Q: What does r²SCAN give for Ba7Pd5 (C2/m)?
A: The electronic DOS at the Fermi energy is 0.50 per eV per atom.

Q: What does r²SCAN give for monoclinic LaCuGa₁₁ (C2/m)?
A: The electronic DOS at the Fermi energy is 0.39 per eV per atom.

Task: estimate the r²SCAN result for orthorhombic NbNi₂Zn₂ (Cmmm).
Answer: electronic DOS at the Fermi energy 0.55 per eV per atom

Task: estimate the r²SCAN result for orthorhombic PaNp₂S₆ (Immm).
Answer: electronic DOS at the Fermi energy 0.47 per eV per atom

Q: What does r²SCAN give for Sr2Zn3Al4Sn (P-4m2)?
A: The electronic DOS at the Fermi energy is 0.26 per eV per atom.

Task: estimate the r²SCAN result for trigonal Y₂ScPd₃ (P3̄m1).
Answer: electronic DOS at the Fermi energy 0.60 per eV per atom

Q: What does r²SCAN give for tetragonal ZrZn₂In (P4/mmm)?
A: The electronic DOS at the Fermi energy is 0.33 per eV per atom.

Task: estimate the r²SCAN result for orthorhombic Mg₂CuAg₅ (Pbam).
Answer: electronic DOS at the Fermi energy 0.30 per eV per atom

Q: What does r²SCAN give for tetragonal CaLa₂Pt₄Ge₃ (P4̄m2)?
A: The electronic DOS at the Fermi energy is 0.54 per eV per atom.

Task: estimate the r²SCAN result for orthorhombic Nb₃FeN (Cmcm).
Answer: electronic DOS at the Fermi energy 0.67 per eV per atom

Q: What does r²SCAN give for rhombohedral Hf₄C₃P (R3̄m)?
A: The electronic DOS at the Fermi energy is 0.13 per eV per atom.

Q: What does r²SCAN give for hexagonal Ti₃Ni₂IrGa₃ (P6̄2m)?
A: The electronic DOS at the Fermi energy is 0.40 per eV per atom.

Task: estimate the r²SCAN result for monoclinic K₂Os₃O₅Cl₇ (C2/c).
Answer: electronic DOS at the Fermi energy 0.094 per eV per atom

Q: What does r²SCAN give for orthorhombic BaAgGa₂Si (Imm2)?
A: The electronic DOS at the Fermi energy is 0.29 per eV per atom.

Task: estimate the r2SCAN+U result for tetragonal CoPtSnO₆ (P4₂nm).
Answer: electronic DOS at the Fermi energy 0.23 per eV per atom